Within PBEsol+SOC, Cu2NiI4 (I-42m) is found to have a magnetic moment per formula unit of 0.00 μB.
FeNiPd6 (P4/mmm) was studied in DFT (r2SCAN), where its total magnetic moment equals 6.35 μB per formula unit.
Within r²SCAN+rVV10, AcRu2As2 (I4/mmm) is found to have a net magnetic moment of 0.00 μB/formula unit.
Within DFT (r2SCAN), Rh2FeGa (P4/mmm) is found to have a net moment per formula unit of 0.00 μB.